DFT-r2SCAN predicts that BeCd3Te4 [R3m] has a unit cell volume (hexagonal axes) of 769.6 Å³, a number of formula units Z of 3 and a volume per atom of 32.07 Å³.

PET-OMAD-S (machine-learned potential) predicts that YScNb3C4 [Cm] has a cell volume (Z = 2) of 239.0 Å³ and a volume per atom of 13.28 Å³.

r2SCAN+U predicts that In2NiO4 [Imma, #74] has a cell volume V (Z = 4) of 348.6 Å³ and a volume per atom of 12.45 Å³.

DFT-r2SCAN gives PdNiSe [Pnma, #62] a conventional cell volume of 176.5 Å³ and a number of atoms in the cell of 12.

r2SCAN+D3(BJ) predicts that NbTaS4 [R3m, #160] has a cell volume V (hexagonal axes) of 346.1 Å³ and a number of formula units Z of 3.

r2SCAN+D4 predicts that LaLi6Sb3 [R-3m, #166] has a conventional cell volume (hexagonal axes) of 622.2 Å³ and a number of atoms in the cell of 30.

DFT-HSE06 predicts that Au2VNb3 [P1, #1] has a cell volume V (Z = 1) of 100.4 Å³.

MACE-MPA-0 (machine-learned potential) gives GaAg2Ca3 [P4/mmm, #123] a unit cell volume of 152.8 Å³, a number of atoms in the cell of 6 and a volume per atom of 25.46 Å³.

DFT-r2SCAN predicts that AgTaO3 [R-3c] has a unit-cell volume (hexagonal axes, 30 atoms) of 363.4 Å³ and a volume per atom of 12.11 Å³.

DFT-r2SCAN predicts that Pb2SnNiSr [I4mm, #107] has a unit cell volume of 264.6 Å³ and a number of atoms in the cell of 10.

MACE-MPA-0+D3(BJ) (machine-learned potential) predicts that AsAl2CNO [R-3m] has a unit cell volume (hexagonal axes) of 410.8 Å³, a number of atoms in the cell of 36 and a volume per atom of 11.41 Å³.

PET-OMat-S (machine-learned potential) predicts that ScPdP [P-62m] has a unit cell volume (Z = 3) of 144.7 Å³.

r2SCAN+U predicts that FeNi3Li4O8 [R-3m, #166] has a unit-cell volume (hexagonal axes) of 409.4 Å³ and a number of atoms in the cell of 48.

EAM (force field) predicts that Pd [Fm-3m] has a conventional cell volume (4 atoms) of 58.88 Å³.

DFT-PBE gives TiCu4S4 [Cmc2_1, #36] a unit cell volume of 661.0 Å³ and a number of atoms in the cell of 36.

DFT-r2SCAN predicts that Ni2SrAs2 [I4/mmm, #139] (remark: doubtful: it relaxed to a cell whose proportions differ from the given one's by over 8%) has a volume of the unit cell of 182.7 Å³ and a number of formula units Z of 2.

DFT (LDA) predicts that HgMgO2 [R-3m, #166] has a cell volume (hexagonal axes) of 153.1 Å³, a number of atoms in the cell of 12 and a volume per atom of 12.76 Å³.

DFT-r2SCAN gives Mg2SrSi2 [I4/mmm, #139] a cell volume (Z = 2) of 225.5 Å³ and a volume per atom of 22.55 Å³.

r2SCAN+rVV10 gives Er3TbBr6 [P2/m, #10] a unit cell volume (20 atoms) of 675.4 Å³.

PET-OMat-S (machine-learned potential) predicts that HgCd2PbSe4 [C2, #5] has a cell volume V of 522.5 Å³ and a number of atoms in the cell of 16.

rev-vdW-DF2 gives Sr2Rb2Cl3I3 [Pmmm, #47] a unit cell volume (10 atoms) of 437.9 Å³.

DFT-r2SCAN predicts that Ti7Li2Na6O18 [C222_1, #20] has a conventional cell volume of 1502 Å³ and a number of atoms in the cell of 132.

DFT-r2SCAN predicts that Zn3BeS4 [P-43m, #215] has a unit-cell volume of 145.5 Å³ and a number of atoms in the cell of 8.

DFT (LDA) predicts that B1 AlN has a unit-cell volume (Z = 4) of 64.87 Å³.